First-principles data

HSE06 gives amorphous Si90Y10 oxynitride with 17% N (remark: a learned potential made the glass) a calculated bandgap energy with band tails included of 4.732 eV.
r2SCAN predicts that AlSiO<sub>x</sub> glass (Al:Si = 64:36) (remark: a learned potential made the glass) has a calculated bandgap energy with band tails included of 4.433 eV.
HSE06 gives amorphous Al70Ta24Si6 oxide (remark: a learned potential made the glass) a calculated bandgap energy with band tails included of 5.084 eV.
r2SCAN gives amorphous Si77Ta23 oxide (remark: a learned potential made the glass) a calculated bandgap energy with band tails included of 4.264 eV.